Computed values

V3SiB6O12NI [I-4c2] | r2SCAN+U | volume of the unit cell 958.1 Å³ | number of atoms in the cell 96
Ge3 Ni3 Pt1 Si1 [Pm] | DFT (PBEsol) | volume of the unit cell 108.8 Å³ | number of formula units Z 1
calcium thallium iodide CaTl₂I₄ [C2/m] | r2SCAN meta-GGA | volume of the unit cell 593.1 Å³ | number of formula units Z 2
intermetallic FeCoTi₂ [Fm3̄m] | DFT (PBE) | volume of the unit cell (Z = 4) 209.9 Å³
magnesium iodide MgI₂ [R3̄m] | PET-MAD-S 1.6+D3(BJ) (machine-learned potential) | volume of the unit cell (hexagonal axes) 305.0 Å³ | number of atoms in the cell 9 | volume per atom 33.88 Å³
Sr2HfTiO6 [I4/m] | PW91 | volume of the unit cell 261.9 Å³ | number of formula units Z 2 | volume per atom 13.10 Å³
MnZn8 [I4/mmm] | r2SCAN meta-GGA | volume of the unit cell 253.1 Å³ | number of atoms in the cell 18
strontium bismuth hydride Sr₂BiH₂ [I4/mmm] | HSE06 hybrid DFT | volume of the unit cell (10 atoms) 235.3 Å³
half-Heusler YNiBi | DFT-LDA | volume of the unit cell (12 atoms) 253.4 Å³
calcium aluminum oxide CaAl₂O₄ [P2₁] | r2SCAN meta-GGA | volume of the unit cell (28 atoms) 357.0 Å³ | volume per atom 12.75 Å³
tantalum carbide TaC [P6̄2m] | DFT (PBE) | volume of the unit cell 73.48 Å³ | number of atoms in the cell 6 | volume per atom 12.25 Å³
zirconium titanium oxide Zr₃TiO₈ [Amm2] | SevenNet-0 (machine-learned potential) | volume of the unit cell 273.3 Å³ | number of formula units Z 2
intermetallic Ti₅Fe [P4/mmm] | r2SCAN meta-GGA | volume of the unit cell 94.36 Å³ | number of atoms in the cell 6
cesium sodium lutetium iodide Cs₂NaLuI₆ [Fm3̄m] | r2SCAN+rVV10 | volume of the unit cell (Z = 4) 1735 Å³
I4 Te1 [I4₁/amd] | HSE06+D3 | volume of the unit cell (80 atoms) 3175 Å³
mercury beryllium oxide HgBe₃O₄ [P2₁] | r2SCAN+rVV10 | volume of the unit cell (Z = 8) 595.2 Å³ | volume per atom 9.300 Å³